Calculated properties

| Crystal | Symmetry | Functional | Result |
|---|---|---|---|
| monoclinic Tl2Au2UTe4 | C2/m | r2SCAN+rVV10 | hole mass (along b) 0.47 m_e; hole mass (at 3° from [10−1]) 20 m_e |
| monoclinic LaCe2YP4 | P2/m | r2SCAN meta-GGA | volume 25.6 Å³/atom |